Computed values

Compound, Space group, Case, Theory, Remark, Result
CdIn4As4Se, R3m, holes, HSE06+SOC, -, maximum PF/τ at 300 K 4.2 ×10¹⁰ W/(m K² s); maximum PF/τ at 600 K 13 ×10¹⁰ W/(m K² s)
DyIS, "Pmmn, no. 59", -, r2SCAN+rVV10, without LO-TO splitting, top zone-centre optical mode 314 cm-1